First-principles data

We ran r2SCAN+rVV10 on Bi2F7In3O4 in #13 and found that its conventional cell volume (Z = 2) is 408.3 Å³.

When rocksalt stannous sulfide in #225 is calculated with PBE, the conventional cell volume is 198.8 Å³, the number of formula units Z is 4 and the volume per atom is 24.85 Å³.

When CoCuGe2Mn2 in #187 is calculated with PBE, the conventional cell volume (Z = 1) is 77.15 Å³.

When AlIr2W in #123 is calculated with LDA, the conventional cell volume (4 atoms) is 55.61 Å³.

We ran PBE+D3(BJ) on BrCl5Ru2 in #38 and found that its conventional cell volume is 369.0 Å³ and its number of formula units Z is 2.

When potassium hexafluoroaurate(V) (KAuF6) in #148 is calculated with r2SCAN+D3(BJ)-ATM, the conventional cell volume (hexagonal axes) is 343.4 Å³ and the number of atoms in the cell is 24.

We ran PBEsol on Ru3Rh in Pmm2 and found that its conventional cell volume is 53.42 Å³ and its number of atoms in the cell is 4.

We ran PBEsol on CuSTeY in #14 and found that its conventional cell volume (Z = 4) is 331.9 Å³.

We ran PBE on TbAuIn in P-62m and found that its conventional cell volume (Z = 3) is 210.2 Å³.

When AcCl3I in #2 is calculated with r2SCAN+rVV10, the conventional cell volume (10 atoms) is 305.9 Å³.

When Pt5NiZn4 in P4/mmm is calculated with r2SCAN, the conventional cell volume is 139.9 Å³ and the number of atoms in the cell is 10.

We ran GFN1-xTB (tight binding) on Si5Sn in #13 and found that its conventional cell volume (12 atoms) is 279.2 Å³ and its volume per atom is 23.27 Å³.

When BeH4KLi in #173 is calculated with r2SCAN, the conventional cell volume is 173.0 Å³ and the number of formula units Z is 2.

When CoHf3N in #63 is calculated with r2SCAN, the conventional cell volume (20 atoms) is 308.4 Å³.

When platinous sulfide (PtS) in #131 is calculated with LDA, the conventional cell volume (Z = 2) is 71.64 Å³.

We ran CHGNet 0.3.0 (machine-learned potential) on molybdenum monophosphide (MoP) in #187 and found that its conventional cell volume (Z = 1) is 29.18 Å³ and its volume per atom is 14.59 Å³.

When BaPbZr2O6 in Imm2 is calculated with r2SCAN, the conventional cell volume (Z = 2) is 295.8 Å³ and the volume per atom is 14.79 Å³.

When Ga2In2K in #139 is calculated with PET-OMAD-S (machine-learned potential), the conventional cell volume (Z = 2) is 249.1 Å³.

We ran rVV10 on NpSb in P4/mmm and found that its conventional cell volume (2 atoms) is 53.70 Å³.

We ran r2SCAN on Au2MgZn4 in #136 and found that its conventional cell volume is 233.2 Å³, its number of atoms in the cell is 14 and its volume per atom is 16.66 Å³.

When As3La2NiPt4 in #115 is calculated with r2SCAN, the conventional cell volume (Z = 1) is 191.4 Å³.

When calcium dioxide (CaO2) in #15 is calculated with r2SCAN, the conventional cell volume (Z = 4) is 153.2 Å³.

When ordered CdS0.6Se0.4 in #44 is calculated with Stillinger-Weber (force field), the conventional cell volume (20 atoms) is 518.9 Å³.

We ran PET-MAD-S 1.6 (machine-learned potential) on Li3Au in Fm-3m and found that its conventional cell volume (Z = 4) is 245.1 Å³ and its volume per atom is 15.32 Å³.